Computed values

Li2BaSn (P63mc) was studied in r2SCAN, where its net moment per formula unit equals 0.00 μB.

Within r2SCAN, Sc₇Ni₂Te₂ (No. 44) (remark: the magnetic order is undecided) is found to have a net moment per formula unit of 0.69 μB.

NiCoV₂O₇ (No. 9) was studied in r2SCAN+U, where its net moment per formula unit equals 0.00 μB.

NiPd (No. 166) was studied in PBE, where its net moment per formula unit equals 1.04 μB.

rutile PdO₂ was studied in r2SCAN (remark: the magnetic order is undecided), where its net moment per formula unit equals 0.14 μB.

SiP (No. 10) was studied in r2SCAN, where its net moment per formula unit equals 0.00 μB.

Rb₂GdF₆ (No. 189) was studied in r2SCAN, where its net moment per formula unit equals 8.00 μB.

Within r2SCAN, W₇Al (No. 123) is found to have a net moment per formula unit of 0.00 μB.

Within r2SCAN, Zn₂Fe₂Nb₂O₉ (No. 9) (remark: another spin order may be lower) is found to have a net moment per formula unit of 8.00 μB.

Within r2SCAN, NbCo (No. 221) is found to have a net moment per formula unit of 1.9 μB.

Within r2SCAN, D03 YMg₃ is found to have a net moment per formula unit of 0.00 μB.

HfVSn₂O₈ (No. 71) was studied in HSE06 (remark: another spin order may be lower), where its net moment per formula unit equals 1.00 μB.

calcite-type FeBO₃ was studied in optB88-vdW (remark: in its own antiferromagnetic order), where its net moment per formula unit equals 0.00 μB.

Within r2SCAN, CaInCrF₆ (No. 150) (remark: another spin order may be lower) is found to have a net moment per formula unit of 3.00 μB.

Y₂GaSn (No. 11) was studied in PBEsol, where its net moment per formula unit equals 0.00 μB.

Within r2SCAN+rVV10, Ti₄TaTc₄ (No. 107) is found to have a net moment per formula unit of 0.00 μB.

Within r2SCAN+U, aeschynite-type YFeWO₆ is found to have a net moment per formula unit of 0.00 μB.

Sc3Al5Ir4Co2Ni2 (Pm) was studied in HSE06 (remark: another spin order may be lower), where its net moment per formula unit equals 2.90 μB.

Within r2SCAN, AgFeZn2F7 (Imma) is found to have a net moment per formula unit of 0.00 μB.

NiZr2Te4 (Cm) was studied in r2SCAN+rVV10, where its net moment per formula unit equals 0.00 μB.

Within HSEsol, Cs20RhAs3S16F8 (Amm2) is found to have a net moment per formula unit of 0.00 μB.

Within HSE06, NiCr3O6 (R3) is found to have a net moment per formula unit of 0.00 μB.

Sm₅Ga₂Bi (No. 140) was studied in r2SCAN (remark: 4f moments left out), where its net moment per formula unit equals 0.00 μB.

GeSiSe₃ (No. 12) was studied in r2SCAN+rVV10, where its net moment per formula unit equals 0.00 μB.